Calculated properties

Ir2 O1 Sc6 in No. 14
functional: r2SCAN
enthalpy of formation: -1.29 eV/atom

Bi1 Ru1 Sc2 in No. 123
functional: r2SCAN
⟨q_Bader⟩(Sc): 1.44 e
⟨q_Bader⟩(Ru): -1.98 e
⟨q_Bader⟩(Bi): -0.91 e

AlN(10-10) contacted by ErH2
functional: r2SCAN
γ_int: 1.82 J m⁻²

Cu(111) on RhSi(110) (FeSi type)
functional: r2SCAN+rVV10
ideal work of separation: 3.06 J m⁻²
W_ad (capped at 2γ_metal): 3.06 J m⁻²
equilibrium contact angle: 49 deg
metal–substrate distance: 1.65 Å

Ca3Ir2As4 in C2/m
functional: r2SCAN
ρλ product along the least favorable axis: 114 ×10⁻¹⁶ Ω m²

scheelite zirconium orthogermanate, -1.6% biaxial strain in the (100) plane
functional: PET-OMAD-S (machine-learned potential)
lowest zone-centre optic mode frequency (negative when imaginary): 160.4 1/cm

D022 VAl3 in I4/mmm, -0.5% biaxial strain in the (110) plane
functional: r2SCAN
lowest zone-centre optic mode frequency (negative when imaginary): 232.3 1/cm

Ca1 Ir1 Ta1 in No. 129
functional: r2SCAN
⟨q_Bader⟩(Ca): 1.37 e
⟨q_Bader⟩(Ta): 1.19 e
⟨q_Bader⟩(Ir): -2.56 e

V0.5Ti0.5O2 in C2/m, random alloy
functional: HSE06
calculated bandgap: 2.20 eV

Cs1 O6 Po2 in No. 227
functional: r2SCAN
DOS at E_F: 0.049 per eV per atom

ordered In0.5Ga0.5Se0.5Te0.5 in No. 156, -1% biaxial strain in the (0001) plane
functional: DD-r2SCANH+SOC
calculated smallest direct gap: 0.985 eV

Ba2GeO4 in I4/mmm
functional: GW (G₀W₀@PBEsol)
calculated smallest direct gap: 4.626 eV

Ge1 Sc1 Te4 in No. 36
functional: rev-vdW-DF2
enthalpy of formation: -0.51 eV/atom

Ru2SiGe in R-3m, 2 + 2 superlattice
functional: PET-MAD-S 1.6 (machine-learned potential)
Voigt–Reuss–Hill shear modulus: 118.9 GPa
Young's modulus E in the Hill approximation: 301.0 GPa
ν (Hill average): 0.266
polycrystalline longitudinal sound velocity: 6.213 km s⁻¹
aggregate shear-wave velocity V_S: 3.506 km s⁻¹
elastic Debye temperature θ_D: 493.8 K

LuBi2O4Br in P4/mmm, Po on Bi's site
functional: a hydrogen-like model (on r2SCAN+rVV10's band mass)
remark: a hydrogen-like estimate
HSE06 ionization energy of the deepest defect level, measured from the nearer band edge: 0.01 eV
dopant donor level below the CBM (HSE06): 0.01 eV

Ba2 Mo3 O10 in No. 12
functional: r2SCAN+U shifted to the HSE06 gap
refractive index at 589 nm in a direction 22° from the a axis: 2.23
refractive index n at 24° from [010] (λ = 589 nm): 2.54
refractive index at 589 nm at 35° to the c axis: 2.61

F4 O1 Ra1 V1 in No. 43
functional: r2SCAN+U
zz component of the O electric-field-gradient tensor in its principal axis system: -2.00 ×10²¹ V/m²
O-site field-gradient asymmetry parameter: 0.40
magnitude of e²qQ/h at the O site: 1.24 MHz
max. NQR freq. (O): 0.360 MHz

Al2 Co3 Si1 in No. 123, spins ferromagnetic
functional: r2SCAN
enthalpy of formation: -0.52 eV/atom

Bi1 Cu2 Sc2 in No. 127
functional: r2SCAN
ε_1 at 633 nm: 7.1
optical dielectric constant (imaginary part, 633 nm): 22

Sb1 Sn2 Sr1 in No. 123
functional: r2SCAN+rVV10
plasma frequency ω_p: 6.73 eV
v_F,rms: 9.78 ×10⁵ m/s
λ × ρ_0: 11.5 ×10⁻¹⁶ Ω m²
min. plasma freq.: 5.91 eV
maximum Drude plasma frequency: 8.13 eV
ρ_0λ along the best axis: 8.20 ×10⁻¹⁶ Ω m²

Ca1 K3 Te7 Y3 in No. 160, (11-20) face
functional: r2SCAN+rVV10
surface energy σ: 0.65 J m⁻²

P2 Sc3 Te1 in No. 194
functional: r2SCAN
resistivity temperature coefficient α at 300 K: 0.40 % per K
77 K resistivity: 1.7 uOhm cm
resistivity of a 8 nm nanowire along the most favorable of the three axes at 300 K: 27 uOhm cm
current-weighted electron mean free path at 300 K: 15 nm
transport relaxation time τ_tr (Drude model, 300 K): 29 fs
Wiedemann–Franz estimate of κ_e at T = 300 K: 39 W/mK

B2 Ga1 O6 Sc1 in No. 148
functional: GW (G₀W₀@r2SCAN)
calculated direct gap E_g^dir: 8.02 eV
Z(VBM): 0.79
quasiparticle weight at the conduction band minimum: 0.80
calculated energy gap including spin-orbit interaction: 7.82 eV
calculated minimum direct band gap with spin-orbit coupling: 8.02 eV

WP2 in C2/m, Ag substituting for W, 1 in 12
functional: PBEsol
substitutional energy: 3.39 eV

zinc diphosphate in No. 2
functional: r2SCAN shifted to the HSE06 gap
n(0): 1.68
electronic part of the relative permittivity (ε_el): 2.81
refractive index at a wavelength of 589 nm: 1.69
birefringence in the long-wavelength limit: 0.031
birefringence (λ = 589 nm): 0.032
V_d: 76

lutetium orthothiophosphate in No. 2
functional: r2SCAN+rVV10
NN P–S separation: 2.00 Å
NN Lu–S separation: 2.65 Å

Ir6 Nb7 in No. 166
functional: r2SCAN
PDOS(E_F) of niobium 4d orbitals per eV per atom of Nb: 0.91
PDOS(E_F) of iridium 5d orbitals per eV per atom of Ir: 0.48

Ga2 O7 Si2 in No. 12
functional: PBEsol
CBM effective mass: 0.37 m₀

Ga1 Pd2 Pt5 in No. 55
functional: r2SCAN
NN Pd–Ga separation: 2.65 Å
NN Pt–Ga separation: 2.69 Å
nearest-neighbour Pt–Pt distance: 2.72 Å

As1 Ga1 Ge1 Se1 in No. 156, hole transport
functional: HSE06 with spin–orbit coupling
(PF/τ)_max (300 K): 4.5 ×10¹⁰ W/(m K² s)
(PF/τ)_max (600 K): 12 ×10¹⁰ W/(m K² s)
(PF/τ)_max (900 K): 21 ×10¹⁰ W/(m K² s)

Bi1 Si2 Ti5 in No. 140
functional: r2SCAN
mean Bader basin volume V_Bader of Ti: 12.5 Å3
mean Bader basin volume V_Bader of Si: 21.1 Å3
mean Bader basin volume V_Bader of Bi: 30.6 Å3

Cu1 Mg1 P1 in No. 186
functional: r2SCAN with spin–orbit coupling
valence-band spin splitting Δ_v: 0.00 meV
conduction band spin-splitting energy: 2 meV